First-principles data

Q: What does r2SCAN + spin-orbit coupling give for FeSe₂ (iron selenide) (Pa-3)?
A: The spin-splitting energy ΔE (VB) is 0.00 meV, the linear spin-splitting coefficient for holes is 0.00 eV Å, the spin splitting Δ_CB is 0.00 meV and the conduction-band spin-splitting coefficient α is 0.00 eV Å.

Task: estimate the r2SCAN + spin-orbit coupling result for KBeAs (Pnma).
Answer: spin-splitting energy ΔE (VB) 0.00 meV, linear spin-splitting coefficient for holes 0.00 eV Å, spin splitting Δ_CB 0.00 meV and conduction-band spin-splitting coefficient α 0.00 eV Å

Task: estimate the r2SCAN + spin-orbit coupling result for FrTaTeO₆ (P312).
Answer: spin-splitting energy ΔE (VB) 31 meV, linear spin-splitting coefficient for holes 0.24 eV Å, spin splitting Δ_CB 0.00 meV and conduction-band spin-splitting coefficient α 0.06 eV Å

Q: What does r2SCAN + spin-orbit coupling give for Li₂O₂ (lithium oxide) (P4₂/mnm)?
A: The spin-splitting energy ΔE (VB) is 0.00 meV, the linear spin-splitting coefficient for holes is 0.00 eV Å, the spin splitting Δ_CB is 0.00 meV and the conduction-band spin-splitting coefficient α is 0.00 eV Å.

Task: estimate the r2SCAN + spin-orbit coupling result for K₃VO₂S₂ (P2₁/c).
Answer: spin-splitting energy ΔE (VB) 0.00 meV, linear spin-splitting coefficient for holes 0.00 eV Å, spin splitting Δ_CB 0.00 meV and conduction-band spin-splitting coefficient α 0.00 eV Å

Q: What does r2SCAN + spin-orbit coupling give for KIn2AlCl6 (P-3m1)?
A: The spin-splitting energy ΔE (VB) is 0.00 meV, the linear spin-splitting coefficient for holes is 0.00 eV Å, the spin splitting Δ_CB is 0.00 meV and the conduction-band spin-splitting coefficient α is 0.00 eV Å.

Q: What does r2SCAN + spin-orbit coupling give for ordered Cd₀.₅Zn₀.₅O (Cmc2₁)?
A: The spin-splitting energy ΔE (VB) is 0.00 meV, the spin splitting Δ_CB is 0.00 meV and the conduction-band spin-splitting coefficient α is 0.06 eV Å.

Task: estimate the r2SCAN + spin-orbit coupling result for YAg₃Cl₆ (yttrium silver chloride) (R-3).
Answer: spin-splitting energy ΔE (VB) 0.00 meV, linear spin-splitting coefficient for holes 0.00 eV Å, spin splitting Δ_CB 0.00 meV and conduction-band spin-splitting coefficient α 0.00 eV Å